Computed values

r2SCAN+rVV10 with HSE06 band edges run on rhombohedral MoS2(0001) deposited on tetragonal Cu2ZnSiTe4(110) finished: valence-band offset (MoS2 minus Cu2ZnSiTe4) = -0.67 eV, conduction-band offset (MoS2 minus Cu2ZnSiTe4) = -0.14 eV
DFT (r2SCAN) run on rhombohedral As1 Ca1 Cl1 Sr1 (space group #160) finished: r2SCAN gap without SOC = 1.65 eV
r2SCAN+rVV10 run on trigonal Br1 La1 Tl1 (space group #164) finished: energy above the convex hull = 64 meV per atom, energy of cohesion = 3.98 eV/atom, mass per unit volume = 7.09 g cm⁻³, formation energy E_f calculated with spin–orbit coupling (SOC) = -1.326 eV/atom
HSE06+SOC run on tetragonal As1 Ca1 Rb1 (space group #129), hole transport finished: peak relaxation-time-normalized power factor at 300 K = 23 ×10¹⁰ W/(m K² s), peak relaxation-time-normalized power factor at 600 K = 26 ×10¹⁰ W/(m K² s), peak relaxation-time-normalized power factor at 900 K = 26 ×10¹⁰ W/(m K² s)